Calculated properties

Compound	Space group	Theory	Result
MnNi2Rh3	Cmmm, orthorhombic	DFT-r2SCAN	formation energy per atom -0.11 eV atom⁻¹
YScCu2Ge2	P-3m1, trigonal	DFT-r2SCAN	width of the hyperbolic frequency range 0.08 eV; average imaginary part of the interband relative permittivity (800–2500 nm) 28
Sc3RuGa3Sn2	P-62m, hexagonal	DFT-r2SCAN	elastic shear modulus 46.6 GPa; Young modulus 118 GPa; ν 0.27; ρ_calc 6.42 g/cc; bulk modulus B 84.2 GPa; universal anisotropic index 0.40
MgAl2C2 (0001)/LiCoO2 (0001)	-	r²SCAN+rVV10 with HSE06 band edges	valence band offset ΔE_v (positive if lower in LiCoO2) 1.73 eV; conduction band offset ΔE_c (positive if lower in LiCoO2) 0.01 eV